Computed values

* ordered Ge₀.₅Si₀.₅O₂ in C2/m, No. 12: DFT-PBEsol unit cell volume (24 atoms) 229.3 Å³, volume per atom 9.555 Å³
* 1T-TiTe2 in P-3m1: DFT (LDA) unit cell volume (3 atoms) 73.03 Å³
* AgLi₂As in P6₃/mmc, No. 194: DFT-r2SCAN unit cell volume (8 atoms) 136.3 Å³
* Zn₂PbTl₂S₄ in C2/m, No. 12: DFT-PBEsol conventional cell volume 432.9 Å³, number of atoms in the cell 18
* InNi₄Tm in F4̄3m, No. 216: DFT-PBE cell volume (24 atoms) 345.6 Å³
* In₂BAlSb₄ in P1, No. 1: MACE-MPA-0 (machine-learned potential) unit cell volume (Z = 1) 238.9 Å³
* hcp Au in P6₃/mmc, No. 194: PBE+D4 unit cell volume (2 atoms) 34.70 Å³
* Fe2TiO5 in C2/c: r2SCAN+U unit cell volume 335.7 Å³, number of formula units Z 4, volume per atom 10.49 Å³
* MnCuRbSe₂ in I4̄m2, No. 119: DFT-r2SCAN unit-cell volume (Z = 2) 240.3 Å³
* Ag2ZrP2 in P-3m1: PET-OMat-S (machine-learned potential) unit cell volume 92.86 Å³, number of atoms in the cell 5
* WV₅N₆ in P6̄2m, No. 189: DFT (LDA) volume of the conventional unit cell (12 atoms) 101.5 Å³
* Cd₃Sb₂O₆ in Pbam, No. 55: DFT-r2SCAN unit-cell volume 848.3 Å³, number of atoms in the cell 44, volume per atom 19.28 Å³
* chalcopyrite SnCdAs₂: DFT (LDA) cell volume V (16 atoms) 434.4 Å³
* CuHg₇ in Fmmm, No. 69: DFT-r2SCAN conventional cell volume (Z = 4) 736.7 Å³, volume per atom 23.02 Å³
* Zn₈Mn in I4/mmm, No. 139: DFT-r2SCAN volume of the unit cell 253.1 Å³, number of formula units Z 2
* Ga₂Ni₄FeMn in P4/mmm, No. 123: MACE-MPA-0 (machine-learned potential) cell volume (8 atoms) 96.83 Å³, volume per atom 12.10 Å³
* Pd₅Ru in P6̄2m, No. 189: HSEsol conventional cell volume 84.88 Å³, number of atoms in the cell 6
* MoCu₂CaBa₂O₈ in P4/mmm, No. 123: DFT-r2SCAN conventional cell volume 183.0 Å³, number of formula units Z 1, volume per atom 13.07 Å³
* MgZnO2 in P3m1: DFT-PBE cell volume 49.09 Å³, number of formula units Z 1, volume per atom 12.27 Å³
* MnReTaB₂ in P4/mbm, No. 127: DFT-r2SCAN unit cell volume (20 atoms) 216.2 Å³, volume per atom 10.81 Å³
* Ni₉Fe₂Mn in P4/mmm, No. 123: SevenNet-l3i5 (machine-learned potential) unit cell volume 133.3 Å³, number of atoms in the cell 12
* InNbTaSi in P3̄m1, No. 164: DFT-r2SCAN conventional cell volume 153.3 Å³, number of atoms in the cell 8
* VK₃Si₂O₇ in Cmcm, No. 63: r2SCAN+U volume of the conventional unit cell (Z = 4) 711.9 Å³, volume per atom 13.69 Å³
* LiH₂N in Pccn, No. 56: MACE-MPA-0+D3(BJ) (machine-learned potential) unit cell volume 119.1 Å³, number of formula units Z 4